Computed values

* P4/mmm NbIr(101) deposited on Pnma gadolinium scandate (110): r2SCAN+rVV10 (remark: this method failed a lab check: work of separation) work per unit area to separate the interface into two free surfaces 2.46 J/m^2
* tetragonal CuHg2BS4 [I-4], holes: HSE06 + spin-orbit coupling peak relaxation-time-normalized power factor at room temperature 26 ×10¹⁰ W/(m K² s), peak relaxation-time-normalized power factor at 600 K 62 ×10¹⁰ W/(m K² s), peak relaxation-time-normalized power factor at 900 K 81 ×10¹⁰ W/(m K² s)
* C12H24Cl4CuN6O8S2 [P-1]: r2SCAN+rVV10 effective DOS Nv (T = 300 K) 6.9e+20 cm^-3, valence-band separation Ev1 − Ev2 within the VBM spin channel 0.09 eV, energy spacing ΔE between the α- and β-spin valence-band tops 0.00 eV
* monoclinic Y2CuB4O10 [P21/c]: r²SCAN formation energy relative to the convex hull 3 meV atom⁻¹, cohesive energy of the solid 6.69 eV atom⁻¹, D_calc 4.78 g/cc
* Fm-3m strontium sulfide (100) deposited on P4/nmm BaHfN2(001): r2SCAN+rVV10 work per unit area to separate the interface into two free surfaces 1.08 J/m^2, minimum interfacial distance 2.94 angstrom, interface dipole (ID) 1.70 eV
* cubic Mn3Ga [Fm-3m]: r²SCAN lightness in the CIE L*a*b* color space 66, a* value 8, b* (CIELAB color) -6, chroma C* 10
* monoclinic SrLaCrSnO6 [Pc]: r2SCAN+U net magnetization 0.28 T
* wurtzite gallium(III) nitride, migration of the palladium interstitial, q=0: HSE06 migration energy barrier Em parallel to the (0 0 1) plane 0.59 eV
* monoclinic La8Co2Pd3 [C2/m]: r²SCAN total magnetic moment per atom 0.00 μB per atom
* Cs3HoSb2 [Ibam]: HSE06 (remark: 4f levels left out) calculated Eg 1.41 eV
* monoclinic Ba3Ca2Si2N6 [C2/c], chromium on the calcium site, in the growth regime where the defect forms most readily: r2SCAN with HSE06 band edges (remark: further charges may be stable) formation energy with the Fermi level at midgap 2.15 eV
* orthorhombic RuAl3 [Pmmn]: r²SCAN mean atomic volume 15.0 Å^3/atom